Computed values

| compound | functional | remark | unit-cell volume (40 atoms) [Å³] |
|---|---|---|---|
| B2S3-I | revPBE | it relaxed far from the starting structure | 1675 |